* orthorhombic MnGaAlTe3Se in Pmn21: r2SCAN+rVV10 unit cell volume 412.2 Å³, number of formula units Z 2, volume per atom 29.44 Å³
* monoclinic Cs2HgSnSe4 in C2/c: r2SCAN+rVV10 unit cell volume 2272 Å³, number of atoms in the cell 64